- Zr4Si3Sb5 (space group P-4m2): r²SCAN DOS at the Fermi level (SOC included) 0.30 per eV per atom